Simulation summary

* GeTaCSn [P3m1]: rev-vdW-DF2 volume of the unit cell (Z = 2) 152.7 Å³, volume per atom 19.09 Å³
* Pd3AuZn4 [P4/mmm]: GGA-PBEsol conventional cell volume 113.0 Å³, number of formula units Z 1